crystal & symmetry & method & result \\
\hline
Ti2SnN & R3m & DFT (r2SCAN) & hull distance 30 meV per atom; crystal binding energy relative to isolated atoms 5.49 eV/atom; N(E$_F$) 0.54 per eV per atom; bare electronic specific heat coefficient γ 5.12 mJ/(mol K²); crystallographic density D$_x$ 6.64 g/cc; DFT+SOC formation energy -1.140 eV/atom \\
Ga$_4$Ag & Cmcm & DFT (r2SCAN) & hull distance 65 meV per atom; crystal binding energy relative to isolated atoms 2.78 eV/atom; N(E$_F$) 0.29 per eV per atom; bare electronic specific heat coefficient γ 3.40 mJ/(mol K²); crystallographic density D$_x$ 6.87 g/cc \\